DFT results

Compound & Symmetry & Case & Theory & Remark & Solution energy relative to the elemental solute [eV] \\
\hline
La9Ru4In5 & I4/mmm & dilute Cu solute & r²SCAN & it replaces Ru; with a chemical potential of -0.2 eV for the replaced atom & 0.15 \\